{"formula": "Cs4TcSiS6", "sg": "P1", "xc": "r2SCAN+rVV10", "distance to the next valence band of its spin [eV]": 0.16}
{"formula": "Sc2RuCo", "sg": "P4/mmm", "xc": "r²SCAN", "density of states within about 0.2 eV of the Fermi level [states/eV per atom]": 0.474, "mean Fermi velocity [10⁵ m/s]": 5.113, "Drude plasma energy (mean over directions) [eV]": 5.408, "Drude plasma energy (in the basal plane) [eV]": 5.391, "Drude plasma energy (along c) [eV]": 5.442, "resistivity times mean free path, ρλ (mean over directions) [10⁻¹⁶ Ω m²]": 11.48}